Calculations on Mn2SrBa2O8 (space group R-3m) (+1.5% biaxial strain in the (0001) plane, other dimensions held) with MACE-MPA-0 (machine-learned potential) yield a minimum optical phonon frequency ω_min at the Γ point (imaginary modes negative) of -79.08 1/cm. With HISS+SOC, we obtain for K4TeSe (space group P4/mmm) a minimum optical phonon frequency ω_min at the Γ point (imaginary modes negative) of 67.68 1/cm. With r2SCAN+D3(BJ), we obtain for 3R-TaS2 (+2% biaxial strain in the (0001) plane, other dimensions held) a minimum optical phonon frequency ω_min at the Γ point (imaginary modes negative) of 221.2 1/cm. Calculations on Fe2LaC2 (space group I4/mmm) (+4.5% biaxial strain in the (001) plane, other dimensions held) with r²SCAN yield a minimum optical phonon frequency ω_min at the Γ point (imaginary modes negative) of 77.85 1/cm. Calculations on ZnHfO3 (space group R3c) (on the lattice of ZnTiO3) with r²SCAN yield a minimum optical phonon frequency ω_min at the Γ point (imaginary modes negative) of 128.1 1/cm, a mean clamped-ion dielectric constant of 4.354, a polarization-averaged long-wavelength refractive index of 2.087 and an extraordinary minus ordinary refractive index of -0.042. With r²SCAN, we obtain for In3MgBa2 (space group Cm) a minimum optical phonon frequency ω_min at the Γ point (imaginary modes negative) of 56.33 1/cm. Calculations on In2LaNaCl6 (space group R3) with GGA-PBEsol yield a minimum optical phonon frequency ω_min at the Γ point (imaginary modes negative) of 43.15 1/cm, a mean clamped-ion dielectric constant of 3.532, a polarization-averaged long-wavelength refractive index of 1.879 and an extraordinary minus ordinary refractive index of -0.024. Calculations on AgMgCsTe2 (space group Cmme) with r²SCAN yield a minimum optical phonon frequency ω_min at the Γ point (imaginary modes negative) of -27.49 1/cm, a mean clamped-ion dielectric constant of 4.882 and a polarization-averaged long-wavelength refractive index of 2.209. Calculations on La2Ir4GaGe3 (space group P-4m2) with GGA-PBEsol yield a minimum optical phonon frequency ω_min at the Γ point (imaginary modes negative) of 56.15 1/cm. Calculations on InZnCuSe3 (space group Cm) with r²SCAN yield a minimum optical phonon frequency ω_min at the Γ point (imaginary modes negative) of 53.29 1/cm. Calculations on Mg2Hg2Se3Te (space group P-4m2) (-0.8% biaxial strain in the (100) plane) with GGA-PBEsol yield a minimum optical phonon frequency ω_min at the Γ point (imaginary modes negative) of 15.64 1/cm. With GGA-PBEsol, we obtain for Ag2LaSrGe2 (space group P-3m1) a minimum optical phonon frequency ω_min at the Γ point (imaginary modes negative) of 55.88 1/cm. With HSE, we obtain for HfV3P2 (space group I4mm) (+0.75% biaxial strain in the (110) plane) a minimum optical phonon frequency ω_min at the Γ point (imaginary modes negative) of 111.0 1/cm. Calculations on HgCd2STe2 (space group Imm2) with DFT-LDA yield a minimum optical phonon frequency ω_min at the Γ point (imaginary modes negative) of 22.35 1/cm. With HSE, we obtain for BaZnCd3 (space group I4mm) (on the lattice of BaZnIn3) a minimum optical phonon frequency ω_min at the Γ point (imaginary modes negative) of 52.87 1/cm. Calculations on AlLaO3 (space group Imma) with PET-OMat-S (machine-learned potential) yield a minimum optical phonon frequency ω_min at the Γ point (imaginary modes negative) of 32.01 1/cm. Calculations on MgCu2SiSe2Te2 (space group Fmm2) with r²SCAN yield a minimum optical phonon frequency ω_min at the Γ point (imaginary modes negative) of 52.31 1/cm. With GGA-PBEsol, we obtain for Ir3Rb2CsS6 (space group Cm) (+1% biaxial strain in the (001) plane) a minimum optical phonon frequency ω_min at the Γ point (imaginary modes negative) of 72.73 1/cm. With GGA-PBEsol, we obtain for VZr2HfN4 (space group P3m1) a minimum optical phonon frequency ω_min at the Γ point (imaginary modes negative) of 96.63 1/cm, a phonon-limited in-plane resistivity ρ_ab at 300 K of 97.49 μΩ-cm, a c-axis electron-phonon resistivity at 300 K of 37.76 μΩ-cm, a dimensionless electron–phonon coupling λ_el-ph of 0.837 and a 300 K electron mean free path of 2.368 nm. Calculations on Al2ZnNiCa (space group I4mm) (on the lattice of SrNiZnAl2) with HISS yield a minimum optical phonon frequency ω_min at the Γ point (imaginary modes negative) of 110.2 1/cm. With GGA-PBEsol, we obtain for MgSe (space group P42/mnm) a minimum optical phonon frequency ω_min at the Γ point (imaginary modes negative) of 23.91 1/cm, a lattice thermal conductivity (κ_xx + κ_yy + κ_zz)/3 at 300 K of 6.538 W/m·K, a κ_lat ⊥ c at 300 K of 5.951 W/m·K, a κ_ph ∥ c at 300 K of 7.710 W/m·K and an average lattice thermal conductivity of the isotopically pure crystal at 300 K of 6.751 W/m·K. Calculations on Y2ScCu (space group P4mm) with PET-OMat-S (machine-learned potential) yield a minimum optical phonon frequency ω_min at the Γ point (imaginary modes negative) of 91.28 1/cm. With HSE, we obtain for VTaSi2As2 (space group P4mm) a minimum optical phonon frequency ω_min at the Γ point (imaginary modes negative) of 106.4 1/cm. With MACE-MPA-0 (machine-learned potential), we obtain for perovskite ScGdO3 (-3% uniaxial strain along [001], other dimensions held) a minimum optical phonon frequency ω_min at the Γ point (imaginary modes negative) of 81.83 1/cm. Calculations on GaRe3 (space group Fm-3m) (on the lattice of Mn3Ga) with DFT-LDA yield a minimum optical phonon frequency ω_min at the Γ point (imaginary modes negative) of 212.4 1/cm. Calculations on AuTa (space group P4/nmm) (on the lattice of TaPt) with PET-OMat-S (machine-learned potential) yield a minimum optical phonon frequency ω_min at the Γ point (imaginary modes negative) of 103.2 1/cm. Calculations on Be2MgSeS2 (space group Cc) (-2.4% uniaxial strain along [001]) with GGA-PBEsol yield a minimum optical phonon frequency ω_min at the Γ point (imaginary modes negative) of 84.90 1/cm. With PET-OMat-S (machine-learned potential), we obtain for GaNiTi4N2 (space group P-6m2) a minimum optical phonon frequency ω_min at the Γ point (imaginary modes negative) of 82.58 1/cm. Calculations on AlZn2AgSe4 (space group I-42m) with r²SCAN yield a minimum optical phonon frequency ω_min at the Γ point (imaginary modes negative) of 46.22 1/cm, a mean clamped-ion dielectric constant of 6.344, a lattice thermal conductivity (κ_xx + κ_yy + κ_zz)/3 at 300 K of 3.382 W/m·K, a κ_lat ⊥ c at 300 K of 3.490 W/m·K, a κ_ph ∥ c at 300 K of 3.167 W/m·K and an average lattice thermal conductivity of the isotopically pure crystal at 300 K of 3.428 W/m·K. With MACE-MPA-0 (machine-learned potential), we obtain for Co3KCs2Se6 (space group C2/m) (-2.4% biaxial strain in the (100) plane) a minimum optical phonon frequency ω_min at the Γ point (imaginary modes negative) of 53.79 1/cm. Calculations on rhombohedral Ca3SiO5 (-1.2% biaxial strain in the (10-10) plane) with PET-OMAD-S+D3(BJ) (machine-learned potential) yield a minimum optical phonon frequency ω_min at the Γ point (imaginary modes negative) of 47.62 1/cm. With r²SCAN, we obtain for La2Ca2O2S3 (space group C2/m) a minimum optical phonon frequency ω_min at the Γ point (imaginary modes negative) of 83.28 1/cm, a mean clamped-ion dielectric constant of 4.473 and a polarization-averaged long-wavelength refractive index of 2.115.